Simulation summary

At the DFT-PBEsol level, KLaRu2O6 (space group P4/mmm) (remark: another spin order may be lower) shows a magnetic moment per formula unit of 0.56 μB.
According to DFT-PBE, Nd2SiO4S (space group P2/c) (remark: 4f moments left out) has a total spin moment of 0.00 μB/formula unit.
According to r2SCAN+U, Cr4SiSe8 (space group F-43m) has a magnetic moment of 0.00 μB per formula unit.
At the r2SCAN+U level, alpha-MnTe2O5 shows a magnetic moment per formula unit of 0.00 μB.
At the HSE06+D3 level, LaHBr2 (space group P63/mmc) shows a total spin moment per formula unit of 0.00 μB.
According to r2SCAN+rVV10, Na3LaCe2S6 (space group C2/m) has a magnetic moment of 2.00 μB per formula unit.
According to DFT (LDA), Fe2PtNi (space group Pmm2) (remark: another spin order may be lower) has a net moment per formula unit of 6.02 μB.
According to r2SCAN+rVV10, DyVO4 (space group I41/amd) (remark: 4f moments left out) has a total magnetic moment per formula unit of 0.00 μB.
At the DFT-r2SCAN level, FeV16Si7O56 (space group P-1) (remark: the magnetic order is undecided) shows a net moment per formula unit of 4.0 μB.
At the DFT-r2SCAN level, BaFeCoAs2 (space group I-4m2) shows a total magnetic moment of 0.00 μB per formula unit.
According to r2SCAN+rVV10, CsPdIO5 (space group Imma) has a magnetic moment of 0.00 μB/formula unit.
At the DFT-r2SCAN level, KCrTe2 (space group R-3m) (remark: the magnetic order is undecided) shows a net magnetic moment of 3.0 μB per formula unit.
At the r2SCAN+rVV10 level, Mn2Sb3O10 (space group C2/m) shows a magnetic moment of 0.00 μB per formula unit.
At the DFT-r2SCAN level, RuRh (space group Pmma) shows a total spin moment per formula unit of 0.00 μB.
According to DFT-HSE06, BaSnSi5N8 (space group Pmn21) has a net magnetic moment of 0.00 μB per formula unit.
At the DFT-r2SCAN level, Ba2BN2F (space group Pnma) shows a net moment per formula unit of 0.00 μB.
At the DFT-PBEsol level, EuPd5 (space group P6/mmm) (remark: another spin order may be lower) shows a magnetic moment of 6.49 μB/formula unit.
According to DFT-HSE06, Mn2As (space group P4/nmm) (remark: other calculations of this phase find no net moment) has a magnetic moment of 8.83 μB/formula unit.
At the HSE12s level, Ag4Ni4Bi (space group I4/mmm) (remark: another spin order may be lower) shows a magnetic moment of 4.07 μB/formula unit.
According to DFT-r2SCAN, Zn3MnS4 (space group I-42m) has a total magnetic moment of 0.00 μB per formula unit.
At the DFT-r2SCAN level, SrIr2BeB (space group I4mm) shows a magnetic moment per formula unit of 0.00 μB.
At the DFT-r2SCAN level, Mn3AgZn2 (space group Cmmm) (remark: another spin order may be lower) shows a magnetic moment per formula unit of 11.72 μB.
According to DFT (LDA), KCrAs (space group P4/nmm) has a magnetic moment per formula unit of 0.00 μB.
According to DFT-r2SCAN, ZrNiGa2 (space group I4mm) has a magnetic moment of 0.00 μB per formula unit.